formula & space group & method & conventional cell volume (Z = 2) [Å³] & volume per atom [Å³] \\
\hline
PrFe2Ge2 & I4/mmm & DFT-PBEsol & 158.6 & 15.86 \\